DFT results

r2SCAN predicts that NiIr2InB in P4/mmm has a unit cell volume (Z = 1) of 67.10 Å³.
PBEsol gives cubic LaAlO₃ a unit cell volume of 53.65 Å³, a number of atoms in the cell of 5 and a volume per atom of 10.73 Å³.
PBEsol gives In2NP in Pmm2 a volume of the conventional unit cell of 238.0 Å³, a number of formula units Z of 3 and a volume per atom of 19.84 Å³.
r2SCAN+rVV10 predicts that RbAuCl4 in I4/mcm has a unit cell volume of 727.2 Å³ and a number of atoms in the cell of 24.
r2SCAN+rVV10 gives MnI2 in P-3m1 a unit-cell volume (3 atoms) of 100.2 Å³ and a volume per atom of 33.39 Å³.
SevenNet-l3i5+D3(BJ) (machine-learned potential) gives LaScTa₂O₈ in No. 3 a unit cell volume of 154.4 Å³ and a number of formula units Z of 1.
r2SCAN gives BaAuIn₂Al in No. 107 a unit cell volume (10 atoms) of 260.6 Å³.
PET-OMAD-S (machine-learned potential) gives WV₂Ru₅ in No. 42 a unit cell volume of 435.0 Å³ and a number of formula units Z of 4.
r2SCAN predicts that ZrO2 in P42/nmc has a volume of the unit cell of 67.80 Å³ and a number of formula units Z of 2.
r2SCAN+U predicts that MnO in P63/mmc has a volume of the conventional unit cell (Z = 6) of 131.9 Å³.
PET-OMat-S (machine-learned potential) gives TiHfCN in No. 160 a cell volume (hexagonal axes) of 132.7 Å³, a number of formula units Z of 3 and a volume per atom of 11.06 Å³.
r2SCAN predicts that WC-type ZrSe in P-6m2 has a volume of the unit cell (Z = 1) of 40.24 Å³.
r2SCAN gives Ag₅(PO₄)F₂ in No. 38 a unit-cell volume (Z = 2) of 332.9 Å³ and a volume per atom of 13.87 Å³.
HSE06 gives YCu2O4 in C2/c a unit cell volume (28 atoms) of 303.2 Å³.
PBEsol gives CuAl2-type Ta₂Ni a unit cell volume (Z = 4) of 182.6 Å³.
r2SCAN gives Zn₂SnO₄ in No. 91 a unit-cell volume (28 atoms) of 324.2 Å³.
r2SCAN+rVV10 predicts that Al₁₄As₃P₁₁ in No. 143 has a cell volume of 585.8 Å³, a number of atoms in the cell of 28 and a volume per atom of 20.92 Å³.
PBEsol gives GaSb a unit cell volume of 228.6 Å³ and a number of atoms in the cell of 8.
r2SCAN predicts that Ga2Al2B3N7 in R3m has a cell volume V (hexagonal axes) of 368.5 Å³ and a number of atoms in the cell of 42.
PBEsol predicts that PtHg₅ in No. 189 has a unit cell volume of 121.0 Å³, a number of atoms in the cell of 6 and a volume per atom of 20.17 Å³.
r2SCAN+rVV10 gives Rb₂Ag₂SnSe₄ in No. 21 a unit cell volume of 545.8 Å³ and a number of formula units Z of 2.
r2SCAN gives MgGa2SiO6 in R3 a unit cell volume (hexagonal axes, 30 atoms) of 275.8 Å³ and a volume per atom of 9.193 Å³.
GFN1-xTB (tight binding) gives alpha-Ga₂O₃ in No. 167 a volume of the unit cell (hexagonal axes, 30 atoms) of 312.6 Å³ and a volume per atom of 10.42 Å³.
PBE0 gives MgScAlTe4 in I-4 a cell volume V of 485.1 Å³ and a number of formula units Z of 2.